r2SCAN gives hexagonal YRh₆As₄ in No. 187 a plasma frequency of 2.63 eV, a rms Fermi velocity of 2.90 ×10⁵ m/s, a resistivity times mean free path of 22.0 ×10⁻¹⁶ Ω m², a lowest plasma frequency of 2.54 eV, a highest plasma frequency of 2.79 eV and a resistivity times mean free path along best axis of 20.2 ×10⁻¹⁶ Ω m². r2SCAN gives orthorhombic BaSrSnGe in No. 38 (remark: metallic, and in good metals electrons carry most of the heat) an electronic thermal conductivity by Wiedemann Franz at 300 K of 14 W/(m K), a bulk over shear modulus of 1.53, a longitudinal sound speed of 3.58 km/s, a transverse sound speed of 2.12 km/s, a mean sound speed of 2.34 km/s, a Debye temperature of 215 K and a minimum lattice thermal conductivity of 0.41 W/(m K). r2SCAN+rVV10 predicts that monoclinic vanadium pentoxide (V₂O₅) in No. 11 has an exfoliation energy of 16.6 meV/Å². r2SCAN gives tetragonal ScZr₂Ir₃ in No. 123 a nearest neighbours (Zr–Ir) of 2.82 Å and a nearest neighbours (Sc–Ir) of 2.84 Å. r2SCAN predicts that Sr2MnS2F2 in P-4m2 has a Neel temperature of 190 K, a mean field temperature of 464 K, a Curie Weiss temperature of -466 K, a magnon bandwidth of 50 meV, a fastest magnon speed of 21 km/s and a slowest magnon speed of 0.77 km/s. HSE06 predicts that triclinic C₉H₁₀CuN₆O in No. 2 has a sizes of the largest moments within atomic spheres (Cu) of 0.69 μB. r2SCAN+rVV10 gives a zinc germanium nitride (010)/magnesium germanide (111) junction a work of separation of 1.58 J/m², a shortest distance across of 1.98 Å and an interface dipole of 1.60 eV. r2SCAN+U gives cubic Cr₃B₇O₁₃Cl a field gradient Vzz (Cr) of -3.15 ×10²¹ V/m², a field gradient's asymmetry (Cr) of 0.00, a quadrupole coupling size (Cr) of 11.4 MHz, a highest NQR line (Cr) of 5.71 MHz, a field gradient Vzz (Cl) of 0.045 ×10²¹ V/m² and a field gradient's asymmetry (Cl) of 0.00. r2SCAN0 predicts that L12 ZrRh₃ has a bulk modulus of 250 GPa. r2SCAN gives cubic NiPS in No. 198 a Curie temperature of 108 K, a mean field temperature of 144 K, a Curie Weiss temperature of 144 K and a magnon bandwidth of 201 meV. r2SCAN gives monoclinic Ca₃LaIr in No. 12 a unscreened plasma energy of free electrons of 2.09 eV, a least unscreened plasma energy over polarisations of 1.72 eV, a lowest plasmon of 9.57 eV, a plasmonic quality −ε1/ε2 at 633 nm of 0.60, a sunlight absorbed by an opaque piece of 44 % and a daylight through a 10 nm film of 51 %. r2SCAN+rVV10 and r2SCAN predicts that bismuthinite (bismuth sulfide) has an electron Frohlich coupling of 1.28, an electron polaron binding of 36 meV and a mean longitudinal polar phonon of 27 meV.